According to r²SCAN+rVV10 shifted to the HSE06 gap, CsSrI₃ (space group Cmcm) has an onset of direct absorption at 1 per μm of 5.17 eV, a calculated onset above band gap of 0.40 eV, an onset of direct absorption at 10 per μm of 5.66 eV, a direct absorption at 589 nm of 0.00 per μm and an efficiency of an ideal solar cell 0.5 μm thick by direct absorption of 0.0 %.
At the r2SCAN level, Y₅Ru₂Bi (space group I4/mcm) shows an absorption of a small sphere in water (400 to 700 nm) of 15 μm²/μm³ and an absorption of a small sphere in water (700 to 1350 nm) of 5.5 μm²/μm³.
According to r2SCAN, Y₂AuMg (space group Fm3̄m) (+1% (111) biaxial strain) has a lattice constant a of 7.371 Å, a density of 6.619 g/cm³, a mean distance to the nearest neighbour of 3.152 Å, a shortest distance from Au to its first shell of neighbours of 3.146 Å, a longest distance from Au to its first shell of neighbours of 3.207 Å and a strain normal to the (111) plane of -0.640 %.
At the r²SCAN with HSE06 band edges level, interstitial O in pseudowollastonite-type BaGeO3 (space group C2/c) (in the growth that favours it most) shows a formation energy with Fermi level in mid gap of 2.24 eV.
At the r²SCAN+rVV10 level, glassy Zr₀.₅₄Hf₀.₃₈Ba₀.₀₈O₁.₂₈N₀.₄₃ (remark: a learned potential made the glass; this method failed its lab check; its conductivities tend to be low) shows a Allen-Feldman thermal conductivity (600 K) of 0.939 W/(m K).
According to r2SCAN, CeNiBiH₂ (space group P6₃/mmc) has a density of 9.03 g/cm³, an energy above competing phases of 11 meV/atom, a cohesive energy of 3.68 eV/atom and a states at Fermi level of 0.17 per eV per atom.
At the r²SCAN+SOC level, Ti₂MnFe₃ (space group P6₃/mmc) shows an orbital moments (spins along c, Ti) of -0.012 μB.
According to MS1, the (101) surface plane of Fr₂PoCl₄Br₂ (space group I4/mmm) (12.4-Å-thick slab) (remark: doubtful: it includes the strain energy of another functional's geometry) has a surface energy of 0.1 J/m2.
According to r²SCAN+U, FeCrTeO₆ (space group P4₂nm) (for T = 600 K) has a lattice thermal conductivity (a) of 10 W/(m K), a lattice thermal conductivity (b) of 10 W/(m K) and a lattice thermal conductivity (c) of 12 W/(m K).
At the r²SCAN+rVV10 level, FeB-structured ZrSi(210) covered by Os(0001) shows a work of separation of 4.01 J/m², a work of adhesion (at most twice the metal's surface energy) of 4.01 J/m², a contact angle of 84 degrees and a spacing of 1.91 Å.
According to r2SCAN, W2N3 (space group Cm) has a permittivity at 633 nm (ε1) of 16 and a permittivity at 633 nm (ε2) of 9.8.
According to PBEsol, Sb₂ScAlO₆ (space group R3m) (under +0.75% shear between [11̄00] and [0001]) has a lowest optical phonon at the zone centre (negative if imaginary) of 42.39 cm⁻¹, a mean electronic relative permittivity of 5.110 and a long-wavelength refractive index (mean over directions) of 2.261.